Simulation summary

Within r2SCAN+U, triclinic Ba2Cu(AsO4)2 (P-1, #2) is found to have a Neel temperature of 1.1 K, a mean field temperature of 1.9 K, a Curie Weiss temperature of -1.7 K, a magnon bandwidth of 1.0 meV, a fastest magnon speed of 0.67 km/s and a slowest magnon speed of 0.30 km/s.
Within r2SCAN+rVV10, CsCrP2Se4S3 (C2) is found to have a Neel temperature of 5.6 K, a mean field temperature of 18 K, a Curie Weiss temperature of -26 K, a magnon bandwidth of 3.8 meV and a fastest magnon speed of 2.8 km/s.
hexagonal V4C2SbS (P-6m2, #187) was studied in r2SCAN, where its Neel temperature equals 160 K, its mean field temperature equals 262 K, its Curie Weiss temperature equals 73 K, its magnon bandwidth equals 352 meV and its slowest magnon speed equals 28 km/s.
orthorhombic VCoP (Pnma, #62) was studied in r2SCAN (remark: The state that began with all its spins parallel has moments of quite other sizes, and lies 33 meV per spin above this order in r2SCAN, which is far less than in the model. So its spins don't follow the model, and none of these values can be relied on), where its Neel temperature equals 374 K and its mean field temperature equals 509 K.
Within r2SCAN+U, monoclinic Na2TlMnO4 (P2/m, #10) is found to have a Neel temperature of 45 K, a mean field temperature of 102 K, a Curie Weiss temperature of 73 K, a magnon bandwidth of 26 meV, a fastest magnon speed of 2.0 km/s and a slowest magnon speed of 0.74 km/s.
Within r2SCAN, monoclinic Mg2FeTaO6 (P21/m, #11) is found to have a Neel temperature of 164 K, a mean field temperature of 340 K, a Curie Weiss temperature of -328 K, a magnon bandwidth of 38 meV, a fastest magnon speed of 20 km/s and a slowest magnon speed of 8.5 km/s.
Within r2SCAN+U, hodgkinsonite (Zn2MnSiO4(OH)2) is found to have a Neel temperature of 24 K, a mean field temperature of 58 K, a Curie Weiss temperature of -61 K, a magnon bandwidth of 6.7 meV and a fastest magnon speed of 2.7 km/s.
Within r2SCAN+U, monoclinic Pb2Ni(PO4)2 (P21/c, #14) is found to have a Neel temperature of 2.1 K, a mean field temperature of 4.3 K, a Curie Weiss temperature of -4.1 K, a magnon bandwidth of 1.3 meV, a fastest magnon speed of 0.72 km/s and a slowest magnon speed of 0.21 km/s.